Task: estimate the r²SCAN+rVV10 result for Bi3ScSe6 (P21/m, no. 11).
Answer: unit cell volume 547.2 Å³ and number of atoms in the cell 20

Q: What does MACE-MPA-0 (machine-learned potential) give for Ca2CoCu2O5 (Cmmm, no. 65)?
A: The unit cell volume (Z = 2) is 245.9 Å³.

Task: estimate the DFT-PBEsol result for SrZnF5 (C2/c, no. 15).
Answer: conventional cell volume 440.7 Å³ and number of atoms in the cell 28

Task: estimate the rev-vdW-DF2 result for Ti2RhH2 (I4/mmm).
Answer: cell volume V (Z = 2) 101.2 Å³ and volume per atom 10.12 Å³